Computed values

Calculations on scheelite-type SrMoO4 in I41/a with HSE06 yield a unit cell volume (24 atoms) of 354.2 Å³.
With PBEsol, we obtain for stannite Cu2HgGeS4 in I-42m, tetragonal a cell volume V (Z = 2) of 314.4 Å³.
Calculations on PtCuSi in F-43m, cubic with r2SCAN yield a volume of the conventional unit cell (Z = 4) of 175.3 Å³.
Calculations on V3NiN in Pm-3m, cubic with MACE-MPA-0 (machine-learned potential) yield a cell volume (5 atoms) of 58.06 Å³.